DFT results

Formula, Symmetry, Method, Result, experimental value
EuTe2, I4/mcm, DFT-PBE, mass density 6.86 g/cm^3; cohesive energy of the solid 3.39 eV/atom; DOS(EF) 0.28 per eV per atom, -
HfZrO2Se2, R3m, DFT-r2SCAN, mass density 6.87 g/cm^3; signed distance to the hull of all other phases (positive above) 91 meV per atom; cohesive energy of the solid 6.40 eV/atom, -
Cs2NiAuO4, P-1, r²SCAN+U, mass density 5.19 g/cm^3; signed distance to the hull of all other phases (positive above) 0 meV per atom, -
Ra2CuCd, Cmcm, DFT-r2SCAN, mass density 6.53 g/cm^3; signed distance to the hull of all other phases (positive above) 58 meV per atom; cohesive energy of the solid 2.05 eV/atom; DOS(EF) 0.71 per eV per atom, -
Ca2MnNbO6, P2_1/c, DFT-PBE, mass density 4.56 g/cm^3; signed distance to the hull of all other phases (positive above) 18 meV per atom; cohesive energy of the solid 5.98 eV/atom; DOS(EF) 0.18 per eV per atom, -
NaNO2, Pmmn, DFT-r2SCAN, mass density 2.16 g/cm^3; signed distance to the hull of all other phases (positive above) 39 meV per atom; cohesive energy of the solid 3.81 eV/atom, NaNO2 (Imm2): density = 2.15 g/cm³
TlAgF6, P4/mnc, DFT-r2SCAN, mass density 6.49 g/cm^3; signed distance to the hull of all other phases (positive above) 23 meV per atom; cohesive energy of the solid 2.84 eV/atom, -
Ni2Ta6C3S6, P-3m1, r²SCAN+rVV10, mass density 9.63 g/cm^3; cohesive energy of the solid 6.91 eV/atom; DOS(EF) 0.16 per eV per atom, -
AgAuF4, I4/mcm, DFT-PBE, mass density 6.62 g/cm^3; signed distance to the hull of all other phases (positive above) -61 meV per atom; cohesive energy of the solid 2.82 eV/atom, -
Rb3PO2S2, Pnma, r²SCAN+rVV10, mass density 3.23 g/cm^3; signed distance to the hull of all other phases (positive above) 28 meV per atom; cohesive energy of the solid 4.04 eV/atom, -
BaS4O13, C2/c, DFT-r2SCAN, mass density 2.99 g/cm^3; signed distance to the hull of all other phases (positive above) -40 meV per atom; cohesive energy of the solid 4.43 eV/atom, -
PdS, P4_2/mmc, DFT-r2SCAN, mass density 6.103 g/cm^3; avg. NN distance rNN 2.330 Å; unit-cell parameter a 3.497 Å; lattice parameter c 6.163 Å; mean distance between the palladium site and the 4 closest atoms 2.330 Å, "PdS (tetragonal, P42/m): density = 6.6 g/cm³ (298.15 K)"
GaTa(BO3)2, R-3, DFT-r2SCAN, mass density 4.98 g/cm^3; signed distance to the hull of all other phases (positive above) 140 meV per atom; cohesive energy of the solid 6.46 eV/atom, -
ScMoN2, P6_3/mmc, DFT-r2SCAN, mass density 6.63 g/cm^3; cohesive energy of the solid 5.94 eV/atom; DOS(EF) 0.482 per eV per atom, -
AgNbCl6, P312, r²SCAN+rVV10, mass density 3.58 g/cm^3; signed distance to the hull of all other phases (positive above) 2 meV per atom; cohesive energy of the solid 3.58 eV/atom, -
KLiZn2P2, P-3m1, DFT-PBE, mass density 3.30 g/cm^3; signed distance to the hull of all other phases (positive above) 39 meV per atom; cohesive energy of the solid 2.43 eV/atom, -
LuAl3C3, P6_3/mmc, DFT-r2SCAN, mass density 5.72 g/cm^3; signed distance to the hull of all other phases (positive above) -86 meV per atom; cohesive energy of the solid 5.89 eV/atom, -
FeOCl-type TiOCl, Pmmn, DFT-PBE, mass density 2.92 g/cm^3; signed distance to the hull of all other phases (positive above) 12 meV per atom; cohesive energy of the solid 5.61 eV/atom; DOS(EF) 0.60 per eV per atom, density = 3.14 g/cm³ (orthorhombic)
MnBeAs, P4/nmm, r²SCAN+rVV10, mass density 5.52 g/cm^3; signed distance to the hull of all other phases (positive above) 253 meV per atom; cohesive energy of the solid 3.54 eV/atom; DOS(EF) 0.18 per eV per atom, -
BaLu2S4, P2/m, DFT-r2SCAN, mass density 5.27 g/cm^3; signed distance to the hull of all other phases (positive above) 62 meV per atom; cohesive energy of the solid 5.59 eV/atom, "BaLu2S4 (CaFe2O4 type, Pnma): density = 5.99 g/cm³ (X-ray density)"
SrNiGe, P6_3/mmc, DFT-r2SCAN, mass density 5.44 g/cm^3; cohesive energy of the solid 3.90 eV/atom; DOS(EF) 1.04 per eV per atom, -
(H3O)Sr(HSO4)(SO4), P-1, r²SCAN+rVV10, mass density 2.88 g/cm^3; signed distance to the hull of all other phases (positive above) 25 meV per atom; cohesive energy of the solid 4.36 eV/atom, -
Ce2Mn9Fe8, R-3m, DFT-r2SCAN, mass density 7.12 g/cm^3; cohesive energy of the solid 3.79 eV/atom; DOS(EF) 1.024 per eV per atom, -
ZnMoO4·H2O, P-1, DFT-PBEsol, mass density 3.88 g/cm^3, -